DFT results

DFT-r2SCAN predicts that BaBi2SnS6 [R3] (remark: signs depend on the cell's orientation) has a d31 (SHG) of -50.9 pm/V, a d33 (SHG) of -44.8 pm/V, a d22 (SHG) of -25.3 pm/V and a d11 (SHG) of 3.28 pm/V. PET-OMat-S (machine-learned potential) predicts that PbCs₂ClI₂Br₃ [Fmm2] has a highest phonon frequency at q = 0 for the cell used in the calculation of 208.8 cm-1. r2SCAN+rVV10 predicts that CaI2 [P-3m1] has a volume per atom of 40 Å³/atom. DFT-r2SCAN gives Ga₄AuNi₃Y₂ [P4̄m2] a minimum Ni–Ga interatomic distance of 2.31 Å, a minimum Au–Ga interatomic distance of 2.52 Å and a minimum Y–Ni interatomic distance of 3.07 Å. r2SCAN+rVV10 predicts that CaAgP(101̄0) covered by ZrSi₂(021) (remark: this method failed a lab check: work of separation) has an ideal work of separation of 1.77 J/m2. DFT-r2SCAN gives a substitutional As impurity at the Ti site (AsTi) in a-O₀.₆Sr₀.₂Ti₀.₂ (averaged across sites, EF - E_VBM = 0 eV, reservoirs: black As and ω-Ti metal) (remark: the same calculation in HSE06 failed its lab check; a learned potential made the glass) a ΔEf (charge state +1) of 4.09 eV, a ΔEf (charge state 0) of 7.00 eV and a ΔEf (charge state -1) of 8.47 eV. DFT-r2SCAN predicts that Pt₂IrBa₆ [R3̄] has a volume-normalized absorption cross section of a small nanosphere in water (400–700 nm) of 24 μm²/μm³ and a volume-normalized absorption cross section of a small nanosphere in water (700–1350 nm) of 9.8 μm²/μm³. DFT-r2SCAN predicts that the (100) surface of MnV5O12 [C2] (ending in 3 O over O, 2 V and 2 O) has a directionally averaged tensile surface stress of -0.1 N/m. HSE06 + SOC predicts that electrons in BaTaF7 [P21/m] (remark: The electrons are so heavy that they may hop rather than move in bands, which the calculation assumes) has a Seebeck coefficient at 900 K and a carrier concentration of 1e+18 cm⁻³ of -841 μV K⁻¹, a Seebeck coefficient at 900 K and a carrier concentration of 1e+19 cm⁻³ of -643 μV K⁻¹, a Seebeck coefficient at 900 K and a carrier concentration of 1e+20 cm⁻³ of -444 μV K⁻¹ and a Seebeck coefficient at 900 K and a carrier concentration of 1e+21 cm⁻³ of -244 μV K⁻¹. DFT-r2SCAN gives RhLaSr₂O₆ [P2₁/c] a volume per atom of 15 Å³/atom. HSE06+BSE predicts that scheelite-type strontium molybdate(VI) ((100) plane strained biaxially by +4.5%) has a binding energy E_bind of the lowest momentum-direct exciton of 1.840 eV, a lowest optically allowed excitonic transition energy of 3.733 eV and a BSE refractive index at 589 nm of 1.998. As measured, unstrained SrMoO4 (I41/a) has a refractive index of 1.91 (at 589 nm). r2SCAN + SOC gives electrons in the conduction band of PbCuTm [P6₃mc] (remark: The undoped crystal's own electrons and holes change the coefficient by 10 μV/K or more up to 10²¹ per cm³ at 300 K, up to 10²¹ at 600 K and up to 10²¹ at 900 K, and the second set's often at heavier doping and lower temperature too. Those values hang on the overlap, and on giving electrons and holes the same relaxation time. r2SCAN can close a real gap. In the DFT code and without spin-orbit coupling, HSE06 gives these bands no gap) a Seebeck coefficient at 300 K and a carrier concentration of 1e+18 cm⁻³ of -14 μV K⁻¹, a Seebeck coefficient at 300 K and a carrier concentration of 1e+19 cm⁻³ of -14 μV K⁻¹, a Seebeck coefficient at 300 K and a carrier concentration of 1e+20 cm⁻³ of -14 μV K⁻¹ and a Seebeck coefficient at 300 K and a carrier concentration of 1e+21 cm⁻³ of -13 μV K⁻¹. DFT-r2SCAN predicts that Ga₂Y₂Sc₃N₇ [R3m] ((0001) plane strained biaxially by +2.4%) has a theoretical energy band gap of 0.8 eV. r2SCAN+rVV10 predicts that C₄H₈CdO₆ [P2₁/c] has a per-atom electron population of the occupied O(2p) states of 4.9 and a centre of gravity of the occupied O 2p states with respect to the top of the valence band of -3.13 eV. DFT-r2SCAN predicts that the (0001) surface plane of Al₂Pt₃Sr [P6/mmm] (terminated by SrAl₂ over 3 Pt and, on the other side, terminated by 3 Pt over SrAl₂) has a mean surface excess energy per unit area of 1.72 J/m2 and a mean tensile surface stress averaged over in-plane directions of 1.4 N/m. HSE06 + SOC predicts that electrons in the conduction band of Rh₂CaO₄ [Pnma] has a Seebeck coefficient at 300 K and a carrier concentration of 1e+18 cm⁻³ of -498 μV K⁻¹, a Seebeck coefficient at 300 K and a carrier concentration of 1e+19 cm⁻³ of -302 μV K⁻¹, a Seebeck coefficient at 300 K and a carrier concentration of 1e+20 cm⁻³ of -128 μV K⁻¹ and a Seebeck coefficient at 300 K and a carrier concentration of 1e+21 cm⁻³ of -72 μV K⁻¹. DFT-r2SCAN gives InPd₅ [Cmmm] a per-atom electron population of the occupied Pd(4d) states of 9.3, an occupied Pd 4d band center relative to the Fermi level of -2.48 eV, a per-atom electron population of the occupied In(5s) states of 1.1, an occupied In 5s band center relative to the Fermi level of -6.34 eV, a per-atom electron population of the occupied In(5p) states of 1.9 and an occupied In 5p band center relative to the Fermi level of -3.69 eV. r2SCAN+rVV10 gives TcC₄H₆S₄ [C2/m] a hull distance of 132 meV/atom, an E_coh of 4.40 eV atom⁻¹ and a ρ_calc of 2.41 g/cc. r2SCAN with HSE06 band edges gives a native N interstitial (Nᵢ) in orthorhombic beryllium silicon nitride a N_unpaired (q = +2) of 1, a N_unpaired (q = +1) of 2, a N_unpaired (q = 0) of 1, a N_unpaired (q = -1) of 0.00 and a N_unpaired (q = -3) of 0.00. rVV10 predicts that a two-dimensional structure of MgCaSbI (parallel-stacked bilayer, I on top of Ca) has an interlayer binding energy Eb of the two sheets of 0.232 J/m2. r2SCANh predicts that CuSe3Br [Pmna] has a ΔEf of -0.2 eV atom⁻¹. HSE06+D3 predicts that In₂BaSiS₆ [P3₁] has a theoretical energy band gap of 3.4 eV. HSE06 + SOC predicts that SnMgCu₂Te₄ [I4̄2m] has an intrinsic thermopower at 600 K of -160 μV K⁻¹ and an intrinsic thermopower at 900 K of -64 μV K⁻¹. r2SCAN+rVV10 with HSE06 band edges predicts that a substitutional Co impurity at the Cu site (CoCu) in chalcostibite copper antimony disulphide (optimal growth conditions for forming the defect) has an energy of formation for net charge +2 with the electron chemical potential at the VBM of 0.02 eV, an energy of formation for net charge +1 with the electron chemical potential at the VBM of -0.19 eV, an energy of formation for net charge 0 with the electron chemical potential at the VBM of 0.81 eV, an energy of formation for net charge -1 with the electron chemical potential at the VBM of 2.37 eV and an energy of formation for net charge -2 with the electron chemical potential at the VBM of 3.95 eV. HSE06 + SOC gives MoLa₃N₅ [I4/mcm] a Seebeck tensor component Saa at 900 K without doping of 228 μV K⁻¹ and a thermoelectric power of the undoped crystal parallel to the c axis at 900 K of -90 μV K⁻¹. DFT-r2SCAN gives rocksalt scandium monoselenide [Fm3̄m] a high-frequency edge of the phonon DOS of 239 cm-1, a mean phonon frequency of 154 cm-1, a θD (from mean phonon frequency) of 295 K, a largest phonon band gap of 0 cm-1, an energy of zero-point lattice vibrations of 28.6 meV/atom and a cv at 298 K of 0.382 J g⁻¹ K⁻¹. DFT-HSE06 predicts that C₇H₁₄Cl₂O₃ [Pmn2₁] has a theoretical smallest direct gap of 6.80 eV and a theoretical Eg^SOC of 6.43 eV. DFT-r2SCAN predicts that CuAg₂SbS₄ [I4̄2m] has an average Bader charge of Ag of 0.44 e, an average Bader charge of Cu of 0.58 e, an average Bader charge of Sb of 1.54 e and an average Bader charge of S of -0.75 e. r2SCAN+U predicts that Cr₃Mn₂LiO₈ [R3m] has a site-resolved magnetic moment (Cr) of 2.42 μ_B. DFT-PBEsol gives Mn₆N [P3̄1m] ((0001) plane strained biaxially by -1.6%) a lowest optical-branch frequency at the BZ center (negative for an imaginary mode) of 192.0 cm-1. DFT-r2SCAN gives the (101̄2) surface plane of SnAuLa [P6₃mc] (terminated by a half-occupied layer of Au over Sn and 2 La) a vacuum work function of 3.2 eV. DFT-r2SCAN predicts that Al₄Fe₃Mn₂ [C2/m] has a volume per atom of 13 Å³/atom.